Crystal  Space group  Theory  Re εr at 633 nm wavelength  Imaginary relative permittivity (2nk) at 633 nm
CoRh2Ga3  P4/mmm  r2SCAN  3.4  16